Simulation summary

With MACE-MPA-0 (machine-learned potential), we obtain for AgInTe4 (P-1) a cell volume (Z = 1) of 187.2 Å³.

With PBE+D3(BJ), we obtain for WMoS2Se2 (Pm) a unit cell volume of 222.8 Å³ and a number of atoms in the cell of 12.

Calculations on zirconium tritelluride (P2_1/m) with rev-vdW-DF2 yield a unit-cell volume of 232.6 Å³ and a number of atoms in the cell of 8.

With rev-vdW-DF2, we obtain for selenium monosulfide (P1) (remark: doubtful: it relaxed to a cell whose proportions differ from the given one's by over 8%) a volume of the conventional unit cell (Z = 3) of 145.4 Å³ and a volume per atom of 24.24 Å³.

Calculations on germanium ditelluride (P-3m1) with TPSS yield a conventional cell volume of 83.58 Å³, a number of atoms in the cell of 3 and a volume per atom of 27.86 Å³.

Calculations on LiPN2 (Pca2_1) with r2SCAN yield a cell volume of 297.3 Å³ and a number of atoms in the cell of 32.

With MS1, we obtain for CaRh2O6 (P-31m) (remark: doubtful) a cell volume (9 atoms) of 116.5 Å³.

Calculations on CsZnSb (P63/mmc) with PBEsol yield a unit cell volume (Z = 2) of 211.3 Å³.

With PET-OMat-S (machine-learned potential), we obtain for Nb4ZrN5 (R-3m) a unit cell volume (hexagonal axes) of 337.7 Å³, a number of atoms in the cell of 30 and a volume per atom of 11.26 Å³.

With optB88-vdW, we obtain for Al2SbP (P-4m2) a cell volume of 102.4 Å³ and a number of atoms in the cell of 4.

With r2SCAN, we obtain for Cr2SiB2 (P6_3/mmc) a unit-cell volume (10 atoms) of 97.30 Å³.

Calculations on HfIrPtNi (Pmmm) with rMS-RPBEl yield a cell volume V (4 atoms) of 58.42 Å³.